Simulation summary

compound; symmetry; method; total spin moment per formula unit [μB]
Ba₂CuTeO₆; I4/mmm, No. 139; r2SCAN+U; 0.00
caesium tetrachloroferrate(III) (CsFeCl₄); C2/m, No. 12; r2SCAN+U+rVV10; 0.00
PdBe₄Al intermetallic; F4̄3m, No. 216; DFT (r2SCAN); 0.00
Li2TaP2; P-3m1; DFT (r2SCAN); 0.00
Rb₃K(O₂)₃; C2/c, No. 15; DFT (r2SCAN); 2.0
lithium borocarbide (LiBC); P6₃/mmc, No. 194; r2SCAN+rVV10; 0.00
Na₃SnTaSi₃O₁₂; Cc, No. 9; r2SCAN+rVV10; 0.00
Li₂CaBi₂ intermetallic; P3̄m1, No. 164; DFT (r2SCAN); 0.00
sodium copper sulfide NaCu₄S₄; P3̄m1, No. 164; r2SCAN+rVV10; 0.00
potassium silver vanadium oxide KAgV₂O₆; C2/c, No. 15; r2SCAN+U; 0.00
LuBr3; P63/mmc; r2SCAN+D4; 0.00
sodium iron copper arsenide NaFeCuAs₂; I4̄m2, No. 119; DFT (r2SCAN); 0.00
BaGa₂SiS₆; P1, No. 1; hybrid DFT (HSE06); 0.00
palladium thallium germanide Pd₅Tl₂Ge; Pbam, No. 55; DFT (r2SCAN); 0.00
lanthanum copper nitride La₂CuN₃; Immm, No. 71; DFT (r2SCAN); 0.33
zinc gallium tin phosphide ZnGa₂SnP₄; I4̄, No. 82; HSE06+D3; 0.00